First-principles data

formula & space group & method & result \\
\hline
Sc2Pd3Cu & P-3m1 & r²SCAN & electrons per atom (filled shells, Sc 3d) 1.7; band centre from the Fermi level (filled shells, Sc 3d) -2.76 eV; electrons per atom (filled shells, Pd 4d) 9.3; band centre from the Fermi level (filled shells, Pd 4d) -3.58 eV; electrons per atom (filled shells, Cu 3d) 9.8; band centre from the Fermi level (filled shells, Cu 3d) -2.47 eV \\
K2AmF6 & Immm & r²SCAN & electrons per atom (filled shells, F 2p) 5.6; band centre from the valence band top (filled shells, F 2p) -2.69 eV \\
ZrCuAuAl & P6_3mc & r²SCAN & electrons per atom (filled shells, Zr 4d) 3.2; band centre from the Fermi level (filled shells, Zr 4d) -2.51 eV; electrons per atom (filled shells, Cu 3d) 9.7; band centre from the Fermi level (filled shells, Cu 3d) -3.50 eV; electrons per atom (filled shells, Au 5d) 9.5; band centre from the Fermi level (filled shells, Au 5d) -5.87 eV \\
Au2SnAs & R-3m & r²SCAN & electrons per atom (filled shells, Au 5d) 9.6; band centre from the Fermi level (filled shells, Au 5d) -4.75 eV; electrons per atom (filled shells, Sn 5s) 1.7; band centre from the Fermi level (filled shells, Sn 5s) -7.00 eV; electrons per atom (filled shells, Sn 5p) 2.4; band centre from the Fermi level (filled shells, Sn 5p) -3.53 eV \\
MgZr2Al2 & P4/mbm & r²SCAN & electrons per atom (filled shells, Zr 4d) 3.3; band centre from the Fermi level (filled shells, Zr 4d) -1.69 eV; electrons per atom (filled shells, Al 3p) 2.6; band centre from the Fermi level (filled shells, Al 3p) -2.41 eV \\
TlBaTaS4 & Pnma & r²SCAN+rVV10 & electrons per atom (filled shells, Tl 6s) 1.9; band centre from the valence band top (filled shells, Tl 6s) -3.91 eV; electrons per atom (filled shells, Tl 6p) 0.8; electrons per atom (filled shells, Ba 5p) 6.0; band centre from the valence band top (filled shells, Ba 5p) -11.98 eV; electrons per atom (filled shells, Ta 5d) 3.7 \\
Ba4PdBi & C2/c & r²SCAN & electrons per atom (filled shells, Ba 5p) 6.0; band centre from the Fermi level (filled shells, Ba 5p) -14.59 eV; electrons per atom (filled shells, Pd 4d) 9.7; band centre from the Fermi level (filled shells, Pd 4d) -2.94 eV; electrons per atom (filled shells, Bi 6s) 1.9; band centre from the Fermi level (filled shells, Bi 6s) -10.49 eV \\
rhombohedral Cr2Se3 & - & r²SCAN & electrons per atom (filled shells, Cr 3d) 4.7; band centre from the Fermi level (filled shells, Cr 3d) -2.39 eV; electrons per atom (filled shells, Se 4p) 4.6; band centre from the Fermi level (filled shells, Se 4p) -3.11 eV \\
CaPbIn2O6 & R3 & r²SCAN & electrons per atom (filled shells, In 5p) 0.7; band centre from the valence band top (filled shells, In 5p) -2.49 eV; electrons per atom (filled shells, O 2p) 5.0; band centre from the valence band top (filled shells, O 2p) -1.51 eV \\
ScMn6Sn4Ge2 & P6/mmm & r²SCAN & electrons per atom (filled shells, Sc 3d) 1.9; band centre from the Fermi level (filled shells, Sc 3d) -1.98 eV; electrons per atom (filled shells, Mn 3d) 5.8; band centre from the Fermi level (filled shells, Mn 3d) -2.71 eV; electrons per atom (filled shells, Sn 5s) 1.5; band centre from the Fermi level (filled shells, Sn 5s) -7.63 eV \\
YRuAl & Pnma & r²SCAN & electrons per atom (filled shells, Y 4d) 2.0; band centre from the Fermi level (filled shells, Y 4d) -2.34 eV; electrons per atom (filled shells, Ru 4d) 7.7; band centre from the Fermi level (filled shells, Ru 4d) -1.95 eV; electrons per atom (filled shells, Al 3p) 2.0; band centre from the Fermi level (filled shells, Al 3p) -2.95 eV \\
HfZrRh & I4mm & r²SCAN & electrons per atom (filled shells, Hf 5d) 2.9; band centre from the Fermi level (filled shells, Hf 5d) -2.01 eV; electrons per atom (filled shells, Zr 4d) 3.0; band centre from the Fermi level (filled shells, Zr 4d) -1.83 eV; electrons per atom (filled shells, Rh 4d) 8.3; band centre from the Fermi level (filled shells, Rh 4d) -3.10 eV \\